Computed values

Compound & Symmetry & Theory & Result \\
\hline
orthorhombic LaInO3 & Pnma & B3LYP & conventional cell volume (20 atoms) 289.2 Å³; volume per atom 14.46 Å³ \\
Li$_{4}$SrSe$_{2}$I$_{2}$ & P4/mmm, No. 123 & PBE+D3 & unit cell volume 247.5 Å³; number of formula units Z 1; volume per atom 27.50 Å³ \\
Ba$_{3}$Pa$_{2}$As$_{2}$O$_{5}$ & I4/mmm, No. 139 & r²SCAN & conventional cell volume 545.5 Å³; number of formula units Z 2 \\
K2S2O5 & P21/m & SOGGA & volume of the conventional unit cell (Z = 2) 317.2 Å³; volume per atom 17.62 Å³ \\